Computed values

According to DFT-HSE06, RbHgTlTe (space group F-43m) has a calculated minimum direct band gap of 1.74 eV, a calculated band gap including spin-orbit coupling of 1.15 eV and a calculated minimum direct band gap with spin-orbit coupling of 1.15 eV. At the DFT-r2SCAN level, Zr2Pd2AlBi (space group I-42d) shows a B/G ratio of 2.16, a longitudinal wave speed c_L of 4.86 km/s, a transverse elastic wave velocity v_t of 2.60 km/s, an average sound velocity of 2.90 km/s, a Θ_D of 312 K and a κ_min of 0.73 W m-1 K-1. According to r2SCAN+rVV10, Ba2PdPt3Bi4 (space group P-4m2) has a Bi 6s orbital occupancy per atom of 1.8, a barycentre of the filled part of the Bi 6s band referenced to the Fermi energy of -11.23 eV, a Bi 6p orbital occupancy per atom of 3.5 and a barycentre of the filled part of the Bi 6p band referenced to the Fermi energy of -3.29 eV. According to r2SCAN+rVV10, Ba4BiOTe (space group Cmcm) has a L* value of 59, a CIELAB a* (+ red, − green) of -4, a colour coordinate b* of 1 and a chroma (C*_ab) of 4. At the r2SCAN+rVV10 level, a-Sn-Ga-In-O (cation ratio Sn:Ga:In = 75:16:9) (remark: a learned potential made the glass) shows a harmonic phonon specific heat at 500 K of 0.454 J/(g K) and a harmonic phonon specific heat at 600 K of 0.470 J/(g K). At the DFT-r2SCAN level, HfRh2Cu (space group Fm-3m) shows a Hf 5d orbital occupancy per atom of 2.8, a barycentre of the filled part of the Hf 5d band referenced to the Fermi energy of -3.02 eV, a Rh 4d orbital occupancy per atom of 8.4, a barycentre of the filled part of the Rh 4d band referenced to the Fermi energy of -2.44 eV, a Cu 3d orbital occupancy per atom of 9.7 and a barycentre of the filled part of the Cu 3d band referenced to the Fermi energy of -2.14 eV. According to DFT-r2SCAN, NaSr2AlP3 (space group C2/m) has an avg. on-site spring constant k of Na of 38 N/m, an avg. on-site spring constant k of Sr of 72 N/m, an avg. on-site spring constant k of Al of 159 N/m and an avg. on-site spring constant k of P of 116 N/m. According to r2SCAN+rVV10, Ba3Pd4Bi4 (space group Immm) has an ε_2^inter(3 eV) of 7.8 and an ε_2^inter(5 eV) of 6.4. At the DFT-r2SCAN level, La2PdPt2 (space group Immm) shows a density of states at the Fermi level with spin-orbit coupling of 0.56 per eV per atom. According to DFT-r2SCAN, Rh2CuB (space group Cmcm) has an energy below which phonons contribute half of the electrical resistivity at 77 K of 15 meV. According to r2SCAN+U, In2V2O7 (space group C2/m) has a volume per atom of 13.3 A^3/atom. At the DFT-HSE06 level, Rb3BiO3 (space group P2_13) shows a calculated minimum direct band gap of 4.25 eV, a calculated band gap including spin-orbit coupling of 4.17 eV, a volumetric mass density of 4.87 g/cm^3 and a ΔE vs. competing phases of -101 meV atom⁻¹. At the DFT-HSE06 level, SrLa2P(11-20) surface (space group R3m) (6.1 Å thick film) shows a calculated energy band gap of 0.00 eV. At the DFT-HSE06 level, Lu2Ti4O11 (space group C2/c) shows a calculated energy band gap of 4.81 eV. At the r2SCAN with spin–orbit coupling level, BaHgSn (space group P6_3/mmc) (remark: The undoped crystal's own electrons and holes change the coefficient by 10 μV/K or more up to 10²⁰ per cm³ at 300 K, up to 10²⁰ at 600 K and up to 10²⁰ at 900 K, and the second set's often at heavier doping and lower temperature too. Those values, of which some even have their sign reversed, hang on the overlap, and on giving electrons and holes the same relaxation time. r2SCAN can close a real gap) shows an a-axis electrical conductivity per relaxation time σ/τ of the undoped material at room temperature of 26 ×10¹⁸ per Ω m s, an a-axis electrical conductivity per relaxation time σ/τ of the undoped material at 600 K of 30 ×10¹⁸ per Ω m s, an a-axis electrical conductivity per relaxation time σ/τ of the undoped material at 900 K of 34 ×10¹⁸ per Ω m s, an undoped electrical conductivity over relaxation time along the c axis at room temperature of 3.6 ×10¹⁸ per Ω m s, an undoped electrical conductivity over relaxation time along the c axis at 600 K of 4.8 ×10¹⁸ per Ω m s and an undoped electrical conductivity over relaxation time along the c axis at 900 K of 6.2 ×10¹⁸ per Ω m s. According to DFT-r2SCAN, YTiNO2 (space group I2_12_12_1) has a volume per atom of 11.5 A^3/atom.